DFT results

## tetragonal Cu2SrBaSe2F2 (#99), O_F, in the growth that favours it most
r²SCAN with HSE06 band edges results
formation energy with Fermi level in mid gap: -0.53 eV

## orthorhombic HfLiRbS3 (#63), Nb_Hf, in the growth that favours it most
r²SCAN with HSE06 band edges results
formation energy with Fermi level in mid gap: 1.07 eV

## orthorhombic TaAgS3 (#63), Ag_i, in the growth that favours it most
r²SCAN with HSE06 band edges results
formation energy with Fermi level in mid gap: 0.76 eV

## delta′-strontium metasilicate, V_Si, site 4e at 0.16 0.09 0.41, in the growth that favours it most
r²SCAN with HSE06 band edges results
formation energy with Fermi level in mid gap: 3.74 eV

## triclinic Al3GaO6 (#2), Ga_Al, site 2i at 0.2 0.7 0.18, in the growth that favours it most
r²SCAN with HSE06 band edges results
formation energy with Fermi level in mid gap: 0.05 eV

## Rb2NaAl6F21 (C2), Al on Na's site, in the growth that favours it most
r²SCAN with HSE06 band edges results
remark: further charges may be stable; By its imaginary polar vibration the perfect crystal would distort at 0 K, and these numbers are for the undistorted form
formation energy with Fermi level in mid gap: -2.58 eV

## ordered inverse spinel magnesium gallate (#91), Zn_Ga, site 4c at 0.25 0.25 0.38, in the growth that favours it most
r²SCAN with HSE06 band edges results
remark: further charges may be stable
formation energy with Fermi level in mid gap: 0.70 eV

## wurtzite aluminum antimonide, Al_i, in the growth that favours it most
r²SCAN+rVV10 with HSE06 band edges results
formation energy with Fermi level in mid gap: 2.13 eV

## monoclinic YSrF5 (#15), Tm_Y, in the growth that favours it most
r²SCAN with HSE06 band edges results
remark: further charges may be stable
formation energy with Fermi level in mid gap: 0.10 eV

## Ca2B6O11 (P21/c), O vacancy, site 4e at 0.07 0.2 0.15, in the growth that favours it most
r²SCAN with HSE06 band edges results
remark: further charges may be stable
formation energy with Fermi level in mid gap: 2.10 eV

## triclinic InZn3AgS5 (#1), H_i, in the growth that favours it most
r²SCAN with HSE06 band edges results
formation energy with Fermi level in mid gap: 1.20 eV

## tetragonal SnGa2MgAs4 (#121), Ga_Sn, in the growth that favours it most
r²SCAN+rVV10 with HSE06 band edges results
formation energy with Fermi level in mid gap: 0.43 eV

## Cu2O3 (Fdd2), O vacancy, site 16b at 0.02 0.33 0.12, in equilibrium with the phases into which the crystal would decompose
r²SCAN with HSE06 band edges results
remark: further charges may be stable
formation energy with Fermi level in mid gap: -0.47 eV

## trigonal Li2HfF6 (lithium hexafluorohafnate) (#162), Li_i, in the growth that favours it most
r²SCAN with HSE06 band edges results
formation energy with Fermi level in mid gap: -1.69 eV

## MgZn2S3 (Imm2), Al on Mg's site, in the growth that favours it most
r²SCAN with HSE06 band edges results
formation energy with Fermi level in mid gap: -0.46 eV

## monoclinic GaCuTeS (#9), N_Te, in the growth that favours it most
r²SCAN with HSE06 band edges results
formation energy with Fermi level in mid gap: 2.15 eV